Calculated properties

When CaNiSn in Pnma is calculated with r2SCAN, the (ρλ)_max (worst transport axis) is 23.4 ×10⁻¹⁶ Ω m².

When SrAgBiS3 in P21/m is calculated with r2SCAN+rVV10, the C44 is 19.5 GPa, the C55 is 21.4 GPa, the C66 is 41.5 GPa, the C15 is -6.0 GPa, the C25 is 0.7 GPa and the C35 is -2.6 GPa.

We ran r2SCAN+U on Sr3MnSi2O8 in P-3m1 and found that its mean Bader effective charge QB of Sr is 1.64 e, its mean Bader effective charge QB of Mn is 1.57 e, its mean Bader effective charge QB of Si is 3.30 e and its mean Bader effective charge QB of O is -1.64 e.

We ran r2SCAN on AsPO5 in C2/c and found that its Frohlich constant for electrons is 2.26, its polaron binding energy E_pol (electron) is 195 meV, its conduction-band polaron mass is 1.2 m₀, its Fröhlich electron-phonon coupling parameter for holes is 4.76, its hole polaron binding energy is 426 meV and its m* (hole polaron) is 15 m₀.

When GaBPSb in I2_12_12_1 is calculated with LDA, the lowest optical-branch frequency at the BZ center (negative for an imaginary mode) is 93.10 1/cm.

When CaIrIn in P-62m is calculated with r2SCAN, the imaginary dielectric function ε2 (interband only) at 3 eV is 11 and the imaginary dielectric function ε2 (interband only) at 5 eV is 3.4.

When hole transport in Sc4OsCl4 in C2/c is calculated with r2SCAN+SOC (remark: The undoped crystal's own electrons and holes change the coefficient by 10 μV/K or more up to 10¹⁸ per cm³ at 600 K and up to 10²⁰ at 900 K, and the second set's often at heavier doping and lower temperature too. Those values hang on the gap, and on giving electrons and holes the same relaxation time. r2SCAN usually makes a gap too narrow. HSE06 gives these bands a gap of 1.30 eV), the peak relaxation-time-normalized power factor at 300 K is 8.3 ×10¹⁰ W/(m K² s), the peak relaxation-time-normalized power factor at 600 K is 14 ×10¹⁰ W/(m K² s) and the peak relaxation-time-normalized power factor at 900 K is 18 ×10¹⁰ W/(m K² s).

When C4H3BrO4 in P-1 is calculated with r2SCAN+rVV10, the density of states effective mass for electrons is 9.3 m₀, the effective conduction band density of states (300 K) is 7.2e+20 cm⁻³, the energy separation to the next conduction band is 0.01 eV, the hole eff. mass is 9.0 m₀, the effective hole mass for density of states calculations is 10 m₀ and the effective density of states in the valence band at 300 K is 8.3e+20 cm⁻³.

We ran PBEsol on Y4Ge3 in I-43d (at 1.5 GPa) and found that its reflectance (589 nm) is 48.52 %, its n at 589 nm is 2.695, its k (589 nm) is 2.700, its n at 193 nm is 1.535 and its k (193 nm) is 2.452.

When MnAu5Zn4 in P4/mmm is calculated with r2SCAN, the CIELAB lightness L* is 85, the a* (CIELAB colour) is 5, the CIELAB b* (+ yellow, − blue) is 4 and the colour coordinate C* (CIELAB) is 7.

When C32H24N2O14Rh2 in P-1 is calculated with r2SCAN+rVV10, the magnetic moment is 0.04 μB per atom.

When Ti2ZrRuN4 in P-6m2 (on the lattice of Ti2MoRuN4) is calculated with r2SCAN-L, the calculated band gap is 0.00 eV.

When Pm-3m TiTc(110) on C2/m BaBiO3(111) is calculated with r2SCAN+rVV10 with HSE06 band edges (remark: this method failed a lab check: a barrier's change between two metals on one substrate), the electron injection barrier is -0.39 eV and the hole injection barrier is 0.98 eV.

We ran r2SCAN on Er2MoO5 in P4/m and found that its formation energy from the elements is -3.29 eV per atom.

We ran r2SCAN on LaZn3As3 in P6_3/mmc and found that its shortest Zn–As bond length is 2.42 Å and its shortest La–As bond length is 3.04 Å.

We ran r2SCAN+rVV10 with HSE06 band edges on Cmcm ZrSi(111) on Fm-3m ZrO2(111) (remark: this method failed a lab check: a barrier's change between two metals on one substrate) and found that its electron injection barrier is 0.77 eV and its hole injection barrier is 4.22 eV.

When neutral Vac(Ce) in K2CeO3 in C2/m is calculated with r2SCAN, the change in net spin moment caused by a single vacancy is 0.00 μB.

When Zr3Ru2Ir in P4/mmm is calculated with r2SCAN, the average imaginary part of the interband relative permittivity (800–2500 nm) is 38.

We ran r2SCAN+rVV10 on Pb3SbBr3 in P2_1/m and found that its formation energy from the elements is -0.67 eV per atom.

When Nb2WSi6 in C222 is calculated with r2SCAN (remark: without LO-TO splitting), the highest-frequency Γ mode without LO–TO splitting is 423 1/cm.

When C9H6Cl3NO in P2_1/c is calculated with r2SCAN+rVV10, the principal component of the electric field gradient at the oxygen site is -14.1 ×10²¹ V/m², the asymmetry parameter η of the O EFG tensor is 0.06, the magnitude of the O quadrupole coupling constant is 8.75 MHz, the highest NQR transition frequency for O is 2.62 MHz, the principal component of the electric field gradient at the nitrogen site is -7.76 ×10²¹ V/m² and the asymmetry parameter η of the N EFG tensor is 0.12.

We ran r2SCAN on TlAgBe2F6 in C2/c and found that its formation energy from the elements is -2.72 eV per atom.

When Ca vacancy in Ca2Ge3O8 in C2/m is calculated with r2SCAN with HSE06 band edges (remark: further charges may be stable), the photoluminescence linewidth at 300 K for recombination of a conduction-band electron with the defect in charge state -1 is 0.73 eV.

When monoclinic Bi2O3 is calculated with r2SCAN, the calculated band gap is 2.77 eV. When it is measured, the band gap is 2.85 eV (α, monoclinic).